First-principles data

At the r2SCAN level, orthorhombic Au$_{4}$Ag$_{4}$Ba$_{3}$ (Immm, No. 71) shows an energy above the convex hull of 35 meV per atom, a cohesive energy of the solid of 3.35 eV per atom, a density of states at the Fermi energy of 0.31 per eV per atom, a bare electronic specific heat coefficient γ of 8.0 mJ/(mol K²), a D$_{calc}$ of 9.14 g cm⁻³ and a formation enthalpy with spin-orbit coupling of -0.500 eV per atom.